r2SCAN meta-GGA gives Zr3Ir2PdZn3 (P-62m) an elastic constant C11 of 220 GPa, an elastic constant C12 of 130 GPa, an elastic constant C13 of 139 GPa, an elastic constant C33 of 169 GPa and an elastic constant C44 of 71.5 GPa.
r2SCAN meta-GGA predicts that FePt6Zn5 (Immm) has an elastic constant C11 of 279 GPa, an elastic constant C12 of 169 GPa, an elastic constant C13 of 157 GPa, an elastic constant C22 of 243 GPa, an elastic constant C23 of 174 GPa and an elastic constant C33 of 282 GPa.
r2SCAN meta-GGA gives LaAg6Zn2 (P4/mmm) an elastic constant C11 of 108 GPa, an elastic constant C12 of 60.3 GPa, an elastic constant C13 of 80.4 GPa, an elastic constant C33 of 109 GPa, an elastic constant C44 of 45.7 GPa and an elastic constant C66 of 22.2 GPa.
r2SCAN meta-GGA gives Ho4CoCd (F-43m) an elastic constant C11 of 96.5 GPa, an elastic constant C12 of 45.4 GPa and an elastic constant C44 of 27.9 GPa.
r2SCAN meta-GGA gives zinc monosulfide (P3m1) an elastic constant C11 of 130 GPa, an elastic constant C12 of 59.4 GPa, an elastic constant C13 of 45.1 GPa, an elastic constant C33 of 147 GPa, an elastic constant C44 of 30.6 GPa and an elastic constant C14 of 3.9 GPa.
r2SCAN meta-GGA predicts that Ag5Se2F (Cm) (remark: elastically unstable) has an elastic constant C44 of -3.4 GPa, an elastic constant C55 of 23.0 GPa, an elastic constant C66 of 15.2 GPa, an elastic constant C15 of 10.3 GPa, an elastic constant C25 of -9.9 GPa and an elastic constant C35 of 7.9 GPa.
r2SCAN meta-GGA gives ZrCuP (I4/mmm) an elastic constant C11 of 237 GPa, an elastic constant C12 of 118 GPa, an elastic constant C13 of 98.9 GPa, an elastic constant C33 of 247 GPa, an elastic constant C44 of 57.8 GPa and an elastic constant C66 of 142 GPa.
r2SCAN+rVV10 predicts that ZrTeSeS (P2_1/m) has an elastic constant C46 of 2.1 GPa.
r2SCAN+U gives Er2Co(SO4)2(TeO3)2 (P-1) an elastic constant C45 of 3.5 GPa, an elastic constant C46 of -4.0 GPa and an elastic constant C56 of 7.2 GPa.
r2SCAN meta-GGA gives NiCu3 (Pnma) an elastic constant C11 of 278 GPa, an elastic constant C12 of 110 GPa, an elastic constant C13 of 155 GPa, an elastic constant C22 of 314 GPa, an elastic constant C23 of 109 GPa and an elastic constant C33 of 274 GPa.
r2SCAN+U predicts that Ba2Fe3HP6O22 (P-1) has an elastic constant C11 of 135 GPa, an elastic constant C12 of 47.8 GPa, an elastic constant C13 of 54.5 GPa, an elastic constant C22 of 119 GPa, an elastic constant C23 of 56.0 GPa and an elastic constant C33 of 175 GPa.
r2SCAN meta-GGA predicts that Nb3VMn8 (P1) has an elastic constant C11 of 232 GPa, an elastic constant C12 of 42.3 GPa, an elastic constant C13 of 38.2 GPa, an elastic constant C22 of 212 GPa, an elastic constant C23 of 42.9 GPa and an elastic constant C33 of 227 GPa.
r2SCAN+U predicts that Rb7EuFe6O2(PO4)8 (P-1) has an elastic constant C44 of 36.1 GPa, an elastic constant C55 of 22.5 GPa, an elastic constant C66 of 26.6 GPa, an elastic constant C14 of 6.4 GPa, an elastic constant C15 of -0.9 GPa and an elastic constant C16 of 14.9 GPa.
r2SCAN meta-GGA predicts that ordered Mg0.75Zn0.25Rh (R-3m) has an elastic constant C11 of 246 GPa, an elastic constant C12 of 96.8 GPa, an elastic constant C13 of 84.2 GPa, an elastic constant C33 of 259 GPa, an elastic constant C44 of 61.6 GPa and an elastic constant C14 of -16.8 GPa.
r2SCAN meta-GGA predicts that Y2Ni3IrAs4 (P-4m2) has an elastic constant C11 of 190 GPa, an elastic constant C12 of 106 GPa, an elastic constant C13 of 118 GPa, an elastic constant C33 of 215 GPa, an elastic constant C44 of 48.8 GPa and an elastic constant C66 of 18.3 GPa.
r2SCAN meta-GGA predicts that ScZn3P3 (P63/mmc) has an elastic constant C11 of 184 GPa, an elastic constant C12 of 71.2 GPa, an elastic constant C13 of 34.2 GPa, an elastic constant C33 of 149 GPa and an elastic constant C44 of 37.9 GPa.
r2SCAN meta-GGA gives Y5ZrP6 (C2/m) an elastic constant C44 of 84.6 GPa, an elastic constant C55 of 83.9 GPa, an elastic constant C66 of 69.6 GPa, an elastic constant C15 of -20.3 GPa, an elastic constant C25 of 21.0 GPa and an elastic constant C35 of 0.2 GPa.
r2SCAN meta-GGA gives Ta3Fe3N (Fd-3m) an elastic constant C11 of 439 GPa, an elastic constant C12 of 145 GPa and an elastic constant C44 of 118 GPa.
r2SCAN+U predicts that Ca2CrHfO6 (P2_1/c) has an elastic constant C46 of 4.5 GPa.
r2SCAN meta-GGA gives SrAg2PdF6 (P2_1/c) an elastic constant C44 of 9.5 GPa, an elastic constant C55 of 21.4 GPa, an elastic constant C66 of 14.3 GPa, an elastic constant C15 of 18.6 GPa, an elastic constant C25 of 1.3 GPa and an elastic constant C35 of 14.1 GPa.
r2SCAN meta-GGA gives Na2Th(PO4)2 (C2/c) (remark: elastically unstable) an elastic constant C44 of 3.5 GPa, an elastic constant C55 of 19.8 GPa, an elastic constant C66 of 17.2 GPa, an elastic constant C15 of -3.3 GPa, an elastic constant C25 of 9.2 GPa and an elastic constant C35 of 10.5 GPa.
r2SCAN+rVV10 predicts that Ag(O2)2F (C2/m) has an elastic constant C11 of 25.4 GPa, an elastic constant C12 of 12.4 GPa, an elastic constant C13 of 12.5 GPa, an elastic constant C22 of 27.4 GPa, an elastic constant C23 of 3.3 GPa and an elastic constant C33 of 160 GPa.
r2SCAN+rVV10 predicts that Ba2CuGa (R3m) has an elastic constant C11 of 31.0 GPa, an elastic constant C12 of 10.1 GPa, an elastic constant C13 of 8.2 GPa, an elastic constant C33 of 20.1 GPa, an elastic constant C44 of 2.3 GPa and an elastic constant C14 of 1.2 GPa.
r2SCAN+rVV10 predicts that C14H11NO (P21) has an elastic constant C46 of 1.8 GPa.
r2SCAN+rVV10 predicts that Sc4SbTe3 (Cmmm) has an elastic constant C44 of 22.6 GPa, an elastic constant C55 of 72.9 GPa and an elastic constant C66 of 22.9 GPa.
r2SCAN meta-GGA gives Sc3Si2 (P4/mbm) an elastic constant C11 of 202 GPa, an elastic constant C12 of 50.0 GPa, an elastic constant C13 of 56.1 GPa, an elastic constant C33 of 140 GPa, an elastic constant C44 of 80.4 GPa and an elastic constant C66 of 58.9 GPa.
r2SCAN meta-GGA predicts that HfNiZn11 (C2/m) has an elastic constant C11 of 169 GPa, an elastic constant C12 of 83.1 GPa, an elastic constant C13 of 78.3 GPa, an elastic constant C22 of 182 GPa, an elastic constant C23 of 85.8 GPa and an elastic constant C33 of 194 GPa.
r2SCAN+rVV10 gives potassium tetrathiophosphate (Pnma) an elastic constant C44 of 11.6 GPa, an elastic constant C55 of 11.2 GPa and an elastic constant C66 of 15.5 GPa.
r2SCAN+U gives ZnTiV(PO4)3 (Cc) an elastic constant C44 of 60.9 GPa, an elastic constant C55 of 49.0 GPa, an elastic constant C66 of 41.8 GPa, an elastic constant C15 of -6.6 GPa, an elastic constant C25 of 6.8 GPa and an elastic constant C35 of 25.8 GPa.
r2SCAN meta-GGA gives BaAu2InSn (I-4m2) an elastic constant C11 of 96.6 GPa, an elastic constant C12 of 33.1 GPa, an elastic constant C13 of 57.1 GPa, an elastic constant C33 of 83.9 GPa, an elastic constant C44 of 31.3 GPa and an elastic constant C66 of 19.5 GPa.
r2SCAN+rVV10 predicts that Ag2IF·H2O (P2_1) has an elastic constant C11 of 43.4 GPa, an elastic constant C12 of 35.5 GPa, an elastic constant C13 of 26.6 GPa, an elastic constant C22 of 68.8 GPa, an elastic constant C23 of 33.0 GPa and an elastic constant C33 of 45.8 GPa.
r2SCAN meta-GGA predicts that GdMnB4 (Pbam) has an elastic constant C11 of 490 GPa, an elastic constant C12 of 53.9 GPa, an elastic constant C13 of 75.3 GPa, an elastic constant C22 of 482 GPa, an elastic constant C23 of 79.3 GPa and an elastic constant C33 of 342 GPa.